Computed values

At the DFT-r2SCAN level, CaMgAuGa [Cmc21] shows a formation energy from the elements of -0.59 eV/atom.
At the DFT-r2SCAN level, MgPtIn [F4̄3m, no. 216] shows a C44 of 23.06 GPa, a ν_VRH of 0.381, a polycrystalline longitudinal sound velocity of 3.790 km/s, a transverse sound velocity v_t of the polycrystalline aggregate of 1.662 km/s and a Debye temperature Θ_D from the average sound velocity of 202.5 K.
At the the Bethe-Salpeter equation (on r²SCAN's bands) level, Te₂O₅ [P2₁, no. 4] shows a BSE binding energy of the lowest singlet exciton of 0.587 eV, an energy offset ΔE of the lowest optically bright exciton from the lowest singlet state of 100 meV, an energy spacing from the lowest singlet exciton (S_1) to the first nondark one of 0.000 meV, a total oscillator strength of the lowest bright exciton of 0.43 per nm³, a first bright exciton's oscillator strength in its most strongly absorbed polarisation of 1.3 per nm³ and an exciton singlet–triplet splitting of 166.3 meV.
According to DFT-r2SCAN, CaRhPtGa₂ [P4/nmm, no. 129] has an elastic shear modulus of 28.8 GPa, a Young's modulus of 79.9 GPa, a Poisson's ratio σ of 0.38, a ρ of 8.60 g/cm³, a bulk modulus of 115 GPa and a universal anisotropy index A^U of 0.18.